Calculated properties

At the r2SCAN meta-GGA level, C₂EuO₆Tl (No. 15) shows an energy above hull (E_hull) of 0.0 meV atom⁻¹, a cohesive energy per atom of 5.56 eV per atom, a crystallographic density Dx of 5.63 g/cc and a formation energy per atom including spin-orbit coupling of -1.896 eV per atom. According to r2SCAN+rVV10, Ag₂Se₄Tl₂U (No. 12) has an energy above hull (E_hull) of 14 meV atom⁻¹, a cohesive energy per atom of 3.85 eV per atom, a crystallographic density Dx of 8.26 g/cc and a formation energy per atom including spin-orbit coupling of -0.725 eV per atom. According to r2SCAN+rVV10, TlCrSnS4 (Pm) has an energy above hull (E_hull) of 0.0 meV atom⁻¹, a cohesive energy per atom of 3.86 eV per atom, a crystallographic density Dx of 4.93 g/cc and a formation energy per atom including spin-orbit coupling of -0.707 eV per atom. At the r2SCAN meta-GGA level, O₆PuRa₂Zn (No. 225) shows an energy above hull (E_hull) of 0.0 meV atom⁻¹, a cohesive energy per atom of 5.15 eV per atom, a crystallographic density Dx of 9.42 g/cc and a formation energy per atom including spin-orbit coupling of -2.729 eV per atom.